Computed values

compound  space group  system  method  result
C14H8AuFeN7  C2/m  57Fe Mössbauer effect  r2SCAN+rVV10  isomer shift against α-iron (Fe) 0.30 mm/s; quadrupole splitting (Fe) -0.45 mm/s; field gradient Vzz (Fe) -2.66 ×10²¹ V/m²; field gradient's asymmetry (Fe) 0.23
YbFePoO6  P-31c  57Fe Mössbauer effect  r²SCAN  isomer shift against α-iron (Fe) 0.48 mm/s; quadrupole splitting (Fe) 1.29 mm/s; field gradient Vzz (Fe) 7.75 ×10²¹ V/m²; field gradient's asymmetry (Fe) 0.12; spin moment in atomic sphere (Fe) 1.02 μB